With r2SCAN meta-GGA, we obtain for Pd5Ag4 in I4/mmm a bulk modulus B_0 of 144 GPa. With DFT (PBEsol), we obtain for AgCu2Sb4 in R-3m a bulk modulus B_0 of 79 GPa. Calculations on Zr3Cu2Ga4 in C2/m with r2SCAN meta-GGA yield a bulk modulus B_0 of 127 GPa. With r2SCAN meta-GGA, we obtain for ScSbTe3 in Pnma a bulk modulus B_0 of 20 GPa.